{"formula": "Hf5Rh", "sg": "C2/m, No. 12", "xc": "DFT-PBEsol", "DOS near EF (about ±0.2 eV) [states/eV per atom]": 1.066}